Simulation summary

Task: estimate the r2SCAN+D4 result for BiI2Br (space group Immm, orthorhombic).
Answer: ρ 5.50 g cm⁻³ and energy relative to competing phases 45 meV/atom

Task: estimate the r2SCAN result for LaCuOS (lanthanum copper oxysulfide) (space group P4/nmm, tetragonal).
Answer: ρ 6.15 g cm⁻³, energy relative to competing phases -21 meV/atom and crystal binding energy relative to isolated atoms 5.67 eV atom⁻¹
In experiments on LaCuOS (P4/nmm), the density is 6.14 g/cm³ (measured density).

Q: What does PBE give for NaCN (sodium cyanide) (space group P6_3mc, hexagonal)?
A: The ρ is 1.26 g cm⁻³ and the crystal binding energy relative to isolated atoms is 4.90 eV atom⁻¹.
In experiments on NaCN (Fm-3m), the density is 1.546 g/cm³.

Task: estimate the r2SCAN+U result for Fe5Ti2O10 (space group P1, triclinic).
Answer: ρ 4.93 g cm⁻³ and energy relative to competing phases 46 meV/atom

Q: What does r2SCAN give for RbTlTe2 (space group I-4)?
A: The ρ is 6.00 g cm⁻³, the energy relative to competing phases is 32 meV/atom and the crystal binding energy relative to isolated atoms is 2.49 eV atom⁻¹.

Q: What does r2SCAN give for YMnRh (space group Imma, orthorhombic)?
A: The ρ is 7.54 g cm⁻³, the energy relative to competing phases is 5 meV/atom, the crystal binding energy relative to isolated atoms is 4.84 eV atom⁻¹ and the DOS(EF) is 0.63 per eV per atom.

Q: What does r2SCAN give for Pb(OH)Br (space group R3m)?
A: The ρ is 6.22 g cm⁻³, the energy relative to competing phases is 51 meV/atom and the crystal binding energy relative to isolated atoms is 3.46 eV atom⁻¹.
Experiment gives Pb(OH)Br (rhombic (laurionite-type, bromolaurionite), Pnma) a density of 6.721 g/cm³ (single crystal, 292 K, printed as specific gravity).

Q: What does PBE give for UAs (uranium arsenide) (space group P6_3/mmc, hexagonal)?
A: The ρ is 10.36 g cm⁻³, the energy relative to competing phases is 184 meV/atom, the crystal binding energy relative to isolated atoms is 5.17 eV atom⁻¹ and the DOS(EF) is 2.27 per eV per atom.
Experimentally, UAs (Fm-3m) has a cohesive energy of 1046 kJ/mol (heats of formation). Experimentally, UAs (face-centred cubic, Fm-3m) has a density of 10.77 g/cm³.